First-principles data

r²SCAN+rVV10 run on cubic KMnCl3, (111)-plane biaxial strain: -3% finished: maximum site-projected spin moment = 4.428 μB, elastic strain energy = 9.818 meV/atom, mean in-plane normal stress in the tension-positive convention = -2.225 GPa; vs expt.: unstrained KMnCl3 (orthorhombic, Pnma): ordered moment = 3.78 μB (for Mn, 1.4 K)
HLE17 run on tetragonal CuPN2 (I-42d, #122), Mo replacing P, 25% Mo-doped (remark: doubtful: differences from other cells or methods may come from unequal k-meshes, smearings or other settings) finished: maximum site-projected spin moment = 0.983 μB
MS1 run on β-Al2TiO5, Ni replacing Al, 12.5% Ni-doped (remark: doubtful: the result may owe much to the strain of another method's geometry) finished: maximum site-projected spin moment = 0.908 μB
HSE06+D3(BJ) run on rhombohedral VSb3S8 (R-3m, #166) finished: maximum site-projected spin moment = 2.018 μB
MS-B86bl run on rhombohedral RbFeF6 (R-3m, #166), at the lattice parameters of RbRuF6 finished: maximum site-projected spin moment = 2.381 μB
HSE12 run on orthorhombic VNb2Cr2N5 (Imm2, #44) finished: maximum site-projected spin moment = 2.471 μB
r²SCANh run on Sr2LaFeO6 (Fm-3m) (remark: not the ground state) finished: maximum site-projected spin moment = 2.824 μB
rMS-RPBEl run on orthorhombic CuSiO3 (Pmma, #51), ε_[010] = +1.5%, uniaxial (remark: not the ground state) finished: maximum site-projected spin moment = 0.696 μB
rMS-RPBEl run on cubic CrAl (Fd-3m, #227), (110)-plane biaxial strain: -1.5% finished: maximum site-projected spin moment = 2.542 μB, elastic strain energy = 4.918 meV/atom, mean in-plane normal stress in the tension-positive convention = -3.966 GPa
PBEsol+SOC run on rhombohedral Na2MnSnI6 (R3, #146) finished: maximum site-projected spin moment = 4.290 μB, highest atom-resolved orbital moment mL in absolute value = 0.030 μB
DFT-LDA run on orthorhombic CrSiO3 (Pmma, #51), 120° spin-spiral state (remark: doubtful: it relaxed to a cell whose proportions differ from the given one's by over 8%) finished: maximum site-projected spin moment = 3.456 μB, relative energy (ferromagnetic start = 0) = -108.5 meV per Cr atom
DFT (PBEsol) run on monoclinic Li3RuO4 (P2/c, #13) finished: maximum site-projected spin moment = 1.419 μB
DFT-LDA run on tetragonal U2RuGa8 (P4/mmm, #123), uniaxial ε_[001] = +2.4%, ε⊥ = 0 (remark: not the ground state; doubtful) finished: maximum site-projected spin moment = 1.232 μB
DFT (PBEsol) run on monoclinic Rb2OsF2Cl4 (C2/m, #12) finished: maximum site-projected spin moment = 1.056 μB
HSE06 hybrid DFT run on wurtzite MnS, 2 GPa (remark: not the ground state) finished: maximum site-projected spin moment = 4.500 μB; vs expt.: MnS (wurtzite, P63mc) at ambient pressure: ordered moment = 5 μB (for Mn)
r2SCAN meta-GGA run on Hf3TiS5Se3, neutral Se vacancy (site 3 of 3) in a sheet, 36-atom cell finished: maximum site-projected spin moment = 0.645 μB
HISS run on monoclinic HfVSi2O7 (C2, #5), 3 GPa finished: maximum site-projected spin moment = 2.446 μB
rVV10 run on rhombohedral PtNi3O6 (R3, #146) (remark: not the ground state) finished: maximum site-projected spin moment = 1.375 μB
DFT-LDA run on trigonal HfVI6 (P-31m, #162) (remark: not the ground state) finished: maximum site-projected spin moment = 2.274 μB
SCAN run on trigonal RbMgCrCl6 (P312, #149), at the lattice parameters of RbMgCrBr6 finished: maximum site-projected spin moment = 2.750 μB
HSE06 hybrid DFT run on rhombohedral SrRhF6 (R-3, #148), at the lattice parameters of CaRhF6 (remark: doubtful: it relaxed to a cell whose proportions differ from the given one's by over 8%) finished: maximum site-projected spin moment = 0.688 μB
r²SCANh run on tetragonal Rb2LiDyBr6 (P4/mmm, #123) finished: maximum site-projected spin moment = 4.856 μB
EV93 run on trigonal CsMnVF6 (P312, #149) finished: maximum site-projected spin moment = 4.578 μB
WC run on tetragonal Ba2CoSi2O7 (P-421m, #113) finished: maximum site-projected spin moment = 2.405 μB
PBEsol+U run on monoclinic Gd3RbK2S6 (C2/m, #12) finished: maximum site-projected spin moment = 6.867 μB
mBEEF run on rhombohedral Cs4BeP2 (R-3m, #166), neutral vacancy on the Cs sublattice (16-fold site), supercell of 28 atoms finished: maximum site-projected spin moment = 0.056 μB
HSE06 hybrid DFT run on tetragonal TiNbV2N4 (P4/mmm, #123), at the lattice parameters of ZrNbV2N4 finished: maximum site-projected spin moment = 1.892 μB
DFT (PBEsol) run on monoclinic UV2O6 (C2/m, #12) finished: maximum site-projected spin moment = 1.362 μB
r2SCAN meta-GGA run on rhombohedral Ni3PO7 (R3m, #160) finished: maximum site-projected spin moment = 1.810 μB
HSE06 hybrid DFT run on rhombohedral KErO2 (R-3m, #166), ε_[0001] = +1.6%, uniaxial finished: maximum site-projected spin moment = 2.956 μB
r2SCAN meta-GGA run on double perovskite Ba2CoReO6 (remark: not the ground state) finished: maximum site-projected spin moment = 2.382 μB